First-principles data

We ran SevenNet-0+D3(BJ) (machine-learned potential) on Lu4AlNbO10 (space group Cc, monoclinic) and found that its unit-cell volume is 884.6 Å³ and its number of formula units Z is 4.

We ran AM05 on Ba2TlNbO6 (space group R-3, rhombohedral) and found that its conventional cell volume (hexagonal axes, Z = 3) is 443.9 Å³ and its volume per atom is 14.80 Å³.

When Mo2AlGe2 (space group P4/mbm) is calculated with r2SCAN, the cell volume V is 152.1 Å³, the number of formula units Z is 2 and the volume per atom is 15.21 Å³.

We ran r2SCAN on RaBa (space group P-6m2, hexagonal) and found that its unit-cell volume is 139.2 Å³ and its number of atoms in the cell is 2.

When 6H-barium ruthenate is calculated with r2SCAN, the unit-cell volume is 403.5 Å³, the number of formula units Z is 6 and the volume per atom is 13.45 Å³.

When PdNi2InSb (space group P3m1, trigonal) is calculated with PBEsol, the cell volume (5 atoms) is 80.45 Å³ and the volume per atom is 16.09 Å³.

When MgSc4Co5 (space group P4/mmm, tetragonal) is calculated with PBEsol, the volume of the conventional unit cell (Z = 1) is 142.6 Å³.

When Mo2TiSiC4 (space group P3m1) is calculated with PBEsol, the volume of the conventional unit cell is 96.04 Å³, the number of atoms in the cell is 8 and the volume per atom is 12.01 Å³.

We ran r2SCAN on alpha-sodium alanate and found that its cell volume V is 269.0 Å³, its number of atoms in the cell is 24 and its volume per atom is 11.21 Å³.

When SiO2 (space group I41/amd) is calculated with AM05, the unit cell volume is 103.9 Å³ and the number of atoms in the cell is 12.

We ran PET-OMat-S (machine-learned potential) on RbBiCl6 (space group R-3m) and found that its unit-cell volume (hexagonal axes) is 870.9 Å³ and its number of atoms in the cell is 24.

We ran PBEsol on Sc3Cu4 (space group I4/mmm, tetragonal) and found that its volume of the conventional unit cell (14 atoms) is 223.1 Å³.

When Fe2Ga3 (space group P-3m1, trigonal) is calculated with r2SCAN, the conventional cell volume is 73.81 Å³, the number of formula units Z is 1 and the volume per atom is 14.76 Å³.

We ran PBE+D3(BJ) on NaSb2NbO6 (space group P4mm) and found that its unit-cell volume is 144.1 Å³ and its number of atoms in the cell is 10.

When MgSc3In2 (space group P-3m1, trigonal) is calculated with r2SCAN+D3(BJ), the cell volume V is 262.6 Å³ and the number of atoms in the cell is 12.

We ran MACE-MPA-0 (machine-learned potential) on MnGa6 (space group Cmcm, orthorhombic) and found that its volume of the conventional unit cell is 465.1 Å³ and its number of formula units Z is 4.

We ran CAM-B3LYP on LaSb2O4Br (space group P4/mmm, tetragonal) and found that its unit cell volume (8 atoms) is 141.8 Å³.

When Sc2MgMn (space group P4/mmm, tetragonal) is calculated with r2SCAN, the cell volume is 85.72 Å³, the number of atoms in the cell is 4 and the volume per atom is 21.43 Å³.

When SrSiHF7 (space group P1) is calculated with r2SCAN, the unit cell volume (Z = 1) is 133.3 Å³.

We ran LDA on lanthanum yttrium oxide (space group Pnma, orthorhombic) and found that its cell volume V is 291.9 Å³ and its number of atoms in the cell is 20.

When InHfZr4N4 (space group Cm) is calculated with PET-OMAD-S (machine-learned potential), the unit cell volume is 286.5 Å³ and the number of formula units Z is 2.

When PdZn (space group Pmmn, orthorhombic) is calculated with r2SCAN, the unit cell volume (4 atoms) is 57.25 Å³.

When Cu4MnTe4 (space group I-42m, tetragonal) is calculated with r2SCAN, the unit cell volume (18 atoms) is 421.0 Å³.

We ran r2SCAN on LaZnGe2 (space group Cmcm, orthorhombic) and found that its cell volume (Z = 4) is 344.3 Å³.

We ran r2SCAN+rVV10 on Co2Ta4Se13 (space group C2/m, monoclinic) and found that its conventional cell volume is 831.8 Å³, its number of formula units Z is 2 and its volume per atom is 21.89 Å³.

We ran r2SCAN+SOC on gallium(III) sulfide (space group R-3c, rhombohedral) and found that its volume of the unit cell (hexagonal axes, 30 atoms) is 545.5 Å³ and its volume per atom is 18.18 Å³.

When Hf4Cr2IrRh (space group P4/mmm) is calculated with SevenNet-l3i5 (machine-learned potential), the unit-cell volume is 136.8 Å³ and the number of atoms in the cell is 8.

We ran LDA on rock-salt yttrium nitride and found that its conventional cell volume (Z = 4) is 112.0 Å³.

We ran r2SCAN+rVV10 on cesium silver antimony iodide (space group I4/m, tetragonal) and found that its volume of the conventional unit cell is 838.8 Å³ and its number of formula units Z is 2.

When infinite-layer CaCuO2 is calculated with r2SCAN, the conventional cell volume (4 atoms) is 46.56 Å³.

When Tc2GaAlSi2 (space group C2, monoclinic) is calculated with HSEsol, the unit cell volume is 156.7 Å³, the number of formula units Z is 2 and the volume per atom is 13.06 Å³.

We ran rev-vdW-DF2 on Al2Sn4O11 (space group P-1, triclinic) and found that its unit cell volume is 216.3 Å³ and its number of formula units Z is 1.